Computed values

compound; symmetry; method; remark; result
Ta10MnCu8F60; I4/m, #87; r²SCAN+U; the magnetic order is undecided; magnetic moment 5.00 μB/formula unit
LiBaAuS2; P3m1; r²SCAN+rVV10; -; total magnetization 0.00 μB per formula unit
CrMg5As4; P2_1/m, #11; r²SCAN+rVV10; the magnetic order is undecided; magnetic moment 4.0 μB per formula unit
CoFe2In3AlO10; P2/m; r²SCAN+U; -; magnetic moment 0.00 μB per formula unit
BaZnOS; Cmcm; HSEsol; -; net magnetic moment 0.00 μB/formula unit
Cu8Sr7GeO16; I4mm, #107; r²SCAN+U; -; magnetic moment 0.00 μB per formula unit
BaPb2PF11; Cmmm, #65; r²SCAN+rVV10; -; total spin moment 0.00 μB/formula unit
Mn2Y2O5; Cmcm, #63; r²SCAN+U; -; net magnetic moment 0.00 μB/formula unit
Sn2InCo3; P6/mmm, #191; r2SCAN; -; net magnetic moment 0.00 μB/formula unit
Nb4CoNi; P4/mcc; r2SCAN; -; magnetic moment per formula unit 0.00 μB
Fe3Sr2O5; Cmmm, #65; HSE06; another spin order may be lower; total magnetic moment 12.0 μB per formula unit
Al2Np; P6/mmm, #191; HSE06; another spin order may be lower; magnetic moment 4.51 μB/formula unit
Be3Sc3Si2B; P-62m, #189; PBE; -; net magnetic moment 0.00 μB per formula unit
AlZn4Ag5; P4/mmm, #123; r2SCAN; -; net moment 0.00 μB/formula unit
GaMo4S8; F-43m; B3LYP; -; magnetic moment per formula unit 1.00 μB
WVN3; Fddd, #70; r2SCAN; -; total magnetization 0.00 μB per formula unit
ZrScTe2; P-3m1, #164; r²SCAN+rVV10; -; magnetic moment 0.00 μB per formula unit
PdPr5Sb2; Pnma, #62; r²SCAN+rVV10; "4f moments left out; the magnetic order is undecided"; total spin moment 0.7 μB per formula unit
RhNi5Zr2; Pbam, #55; r2SCAN; -; total magnetic moment 0.28 μB/formula unit
BiRbO2; C2/c, #15; r2SCAN; -; net moment 0.00 μB/formula unit
GaPt2Mn; Fm-3m, #225; AM05; another spin order may be lower; total spin moment 4.22 μB per formula unit
GaCdSbS; R3m, #160; r²SCAN+rVV10; -; net magnetic moment 0.00 μB/formula unit
Ir3Ag3O11; Pn-3, #201; r2SCAN; -; net moment per formula unit 0.00 μB
BN; Fmm2, #42; r²SCAN+rVV10; -; magnetic moment 0.00 μB per formula unit
NaFeCl4; Cmc21; r²SCAN+U+rVV10; -; total magnetization 0.00 μB per formula unit
TiW2Mn4B4; I4/mmm; r2SCAN; -; total magnetic moment 0.00 μB/formula unit
Y2EuO4I; P4/mmm, #123; PBEsol; another spin order may be lower; net magnetic moment 6.0 μB/formula unit
NaGaSi2N4; I-4; HSE06; -; total spin moment 0.00 μB/formula unit
ReScCa2O6; Fm-3m, #225; r2SCAN; "doubtful; another spin order may be lower"; total magnetic moment per formula unit 2.00 Bohr magnetons
ScPrOS2; P4/nmm, #129; r2SCAN; "doubtful: the cell isn't fully relaxed; another spin order may be lower"; total magnetic moment per formula unit 1.89 Bohr magnetons
CoRuSi2; P2_1, #4; PBE; other calculations of this phase find no net moment; net moment per formula unit 0.69 μB
BaSbO3; Fm-3m, #225; r2SCAN; -; total magnetic moment 0.00 μB per formula unit